Task: estimate the PBEsol+D3(BJ) result for AlBaGa [P-6m2].
Answer: cell volume V (Z = 1) 83.96 Å³